{"compound": "Mn3Ga2O8", "space_group": "C2/m, #12", "method": "r²SCAN+U, from the elastic constants", "compressional wave speed in the polycrystal [km/s]": 6.72, "transverse elastic wave velocity vt of the polycrystalline material [km/s]": 3.63, "elastic Debye temperature [K]": 523}